Crystal; Symmetry; Method; Remark; Result
Mg2HgO3; R-3m, rhombohedral; r2SCAN+rVV10; -; total spin moment 0.00 μB per formula unit
Zn3Al2Te6; P1, triclinic; r2SCAN+rVV10; -; magnetic moment 0.00 μB per formula unit
Nb2Bi2N; P-3m1; r2SCAN meta-GGA; -; magnetic moment 0.00 μB/formula unit
OsSbP; P2_1/c, monoclinic; HSE06 hybrid DFT; -; total spin moment 0.00 μB/formula unit
LiScPdSn; F-43m; r2SCAN+rVV10; -; magnetic moment 0.00 μB/formula unit
Ti5CN3; R3; r2SCAN meta-GGA; -; magnetic moment 0.00 μB per formula unit
WNiPt; Pmmn; r2SCAN meta-GGA; -; total magnetic moment per formula unit 0.00 μB
Mg3SnTaN5; C2/m; r2SCAN meta-GGA; -; magnetic moment 0.00 μB per formula unit
Ca2RuBiO6; C2/m, monoclinic; DFT (PBEsol); another spin order may be lower; total magnetic moment per formula unit 2.80 μB
FeCuP2O6; R3, rhombohedral; DFT (PBEsol); another spin order may be lower; magnetic moment 5.0 μB/formula unit
Li5SbO5; C2/m, monoclinic; r2SCANh; -; magnetic moment 0.00 μB/formula unit
Sc5AsSe4; Immm, orthorhombic; DFT (PBEsol); -; total magnetic moment 0.00 μB per formula unit